Computed values

When yttrium(III) telluride (Y2Te3) (space group Fddd) is calculated with DFT (PBEsol), the volume of the unit cell (Z = 16) is 2675 Å³ and the volume per atom is 33.44 Å³.